cobalt-iron-boron amorphous alloy (57 at.% Co, 28 at.% Fe and 15 at.% B)
functional: DFT-r2SCAN
remark: a learned potential made the glass
phonon entropy Sph (T = 300 K): 3.16 k_B per atom
ZPE: 45.6 meV per atom

a-SiC₀.₁₇₆N₀.₁₇₆ (2.398 g/cm3)
functional: r²SCAN+rVV10
remark: a learned potential made the glass
phonon entropy Sph (T = 300 K): 1.95 k_B per atom
ZPE: 76.9 meV per atom

amorphous Ge12Si8Te80
functional: r²SCAN+rVV10
remark: a learned potential made the glass
phonon entropy Sph (T = 300 K): 5.74 k_B per atom
ZPE: 21.1 meV per atom

amorphous Zr50Nb30La20 oxide
functional: r²SCAN+rVV10
remark: a learned potential made the glass
phonon entropy Sph (T = 300 K): 2.43 k_B per atom
ZPE: 66.6 meV per atom

a-Bi-Nb-O (cation ratio Bi:Nb = 58:42)
functional: r²SCAN+rVV10
remark: a learned potential made the glass
phonon entropy Sph (T = 300 K): 2.97 k_B per atom
ZPE: 59.9 meV per atom

iron-cobalt-boron amorphous alloy (39 at.% Fe, 28 at.% Co and 33 at.% B)
functional: DFT-r2SCAN
remark: a learned potential made the glass
phonon entropy Sph (T = 300 K): 2.62 k_B per atom
ZPE: 57.9 meV per atom

cobalt-tungsten-boron amorphous alloy (55 at.% Co, 15 at.% W and 30 at.% B)
functional: DFT-r2SCAN
remark: a learned potential made the glass
phonon entropy Sph (T = 300 K): 2.86 k_B per atom
ZPE: 54.2 meV per atom

a-Si₀.₄₄₁B₀.₁₀₃N₀.₄₅₆:H (32 at.% H, 2.419 g/cm3)
functional: r²SCAN+rVV10
remark: a learned potential made the glass
phonon entropy Sph (T = 300 K): 1.061 k_B per atom
ZPE: 152 meV per atom

a-ITZO (Zn:In:Sn = 48:39:13)
functional: r²SCAN+rVV10
remark: a learned potential made the glass
phonon entropy Sph (T = 300 K): 2.72 k_B per atom
ZPE: 59.9 meV per atom

a-Si₀.₈₉₄C₀.₁₀₆:H (34 at.% H, 2.000 g/cm3)
functional: r²SCAN+rVV10
remark: a learned potential made the glass; the alloy has partly unmixed
phonon entropy Sph (T = 300 K): 1.90 k_B per atom
ZPE: 131 meV per atom

a-Hf₂₉.₅La₆.₂Si₃.₁O₃₄.₂N₂₆.₉
functional: r²SCAN+rVV10
remark: a learned potential made the glass
phonon entropy Sph (T = 300 K): 2.55 k_B per atom
ZPE: 67.9 meV per atom

a-Zr-Ta-O (cation ratio Zr:Ta = 67:33)
functional: r²SCAN+rVV10
remark: a learned potential made the glass
phonon entropy Sph (T = 300 K): 2.32 k_B per atom
ZPE: 69.6 meV per atom